formula; symmetry; functional; result
Ba2Al; No. 139; PET-MAD-S 1.6 (machine-learned potential); "conventional cell volume 269.5 Å³; number of atoms in the cell 6; volume per atom 44.92 Å³"
K2Rb2SSe; P4mm; PBEsol; unit cell volume (6 atoms) 210.9 Å³
ZnTiBr6; R-3; PET-MAD-S 1.6 (machine-learned potential); "cell volume V (hexagonal axes, 24 atoms) 634.3 Å³; volume per atom 26.43 Å³"
CaAl2ZrO6; No. 155; MACE-MPA-0 (machine-learned potential); "volume of the conventional unit cell (hexagonal axes, Z = 3) 303.5 Å³; volume per atom 10.12 Å³"
BaPaBeAs3; No. 11; r2SCAN+rVV10; cell volume V (12 atoms) 321.2 Å³
C18H8N4O2; P21/c; rVV10; "cell volume (Z = 2) 619.5 Å³; volume per atom 9.680 Å³"
YBiO4; No. 57; HSE06+D3; unit cell volume (Z = 4) 302.9 Å³
YTiBSe; No. 186; PBE; volume of the unit cell (Z = 2) 143.0 Å³
zirconium triselenide; No. 11; r2SCAN+D3(BJ); volume of the conventional unit cell (8 atoms) 191.6 Å³
Bi2Sb2S3; R-3m; rev-vdW-DF2; "volume of the conventional unit cell (hexagonal axes) 574.9 Å³; number of formula units Z 3"
lead zirconate; No. 99; PET-OMat-S (machine-learned potential); "unit cell volume 74.82 Å³; number of atoms in the cell 5"
Ba2YHO3; No. 129; r2SCAN; "unit cell volume 265.0 Å³; number of atoms in the cell 14"